Computed values

compound; symmetry; theory; result
Ru2Si; Pnma, #62; DFT-r2SCAN; "plasma frequency 3.62 eV; rms Fermi velocity 3.01 ×10⁵ m/s; resistivity times mean free path 12.5 ×10⁻¹⁶ Ω m²; lowest plasma frequency 2.94 eV; highest plasma frequency 4.44 eV; resistivity times mean free path along best axis 9.12 ×10⁻¹⁶ Ω m²"
Na2TbAcSe4; P2/m; r2SCAN+rVV10; volume 28 Å³ per atom
CaCdCl2O2Sr; Cm, #8; DFT-HSE06; theoretical band gap 4.7 eV
BiCaO3; R3, #146; DFT-r2SCAN; volume 15 Å³ per atom
GdScS3; Pnma; DFT-HSE06; spin moment of Gd 6.99 μB
CeK3Np2Te6; C2/m, #12; r2SCAN+rVV10 shifted to the HSE06 gap; "refractive index at long wavelengths 2.43; electronic permittivity 5.90; refractive index at 589 nm 2.77; birefringence at long wavelengths 0.289; birefringence at 589 nm 0.642; onset of direct absorption at 1 per μm 2.01 eV"
O8Rb8Ru3; C2/m, #12; r2SCAN+rVV10; volume 24 Å³ per atom
Al2CaGa2; P4/nmm, #129; DFT-HSE06; theoretical band gap 0.0 eV
Y2PdPt; Pmn21; DFT-r2SCAN; "field gradient Vzz (Pd) -7.60 ×10²¹ V/m²; field gradient's asymmetry (Pd) 0.30; quadrupole coupling size (Pd) 121 MHz; highest NQR line (Pd) 35.8 MHz"
Nb2CrFe; Fm-3m; DFT-r2SCAN; "log moment slope with log volume 4.49; hydrostatic bulk modulus 198 GPa"
AlInO3; Pm-3m, #221; DFT-r2SCAN; "density 6.397 g/cm³; mean distance to the nearest neighbour 1.985 Å; lattice constant a 3.666 Å; mean distance from the In site to its 12 nearest neighbours 2.592 Å"
Ge3TeSe2; P3m1; rev-vdW-DF2; formation energy -0.2 eV per atom